| Compound | Symmetry | Method | Result |
|---|---|---|---|
| AgGaC (silver gallium carbide) | F-43m | GGA-PBEsol | unit-cell volume 162.7 Å³; number of atoms in the cell 12 |
| LuS2 (lutetium sulfide) | C2/m | HSE | unit-cell volume 261.4 Å³; number of formula units Z 4; volume per atom 21.78 Å³ |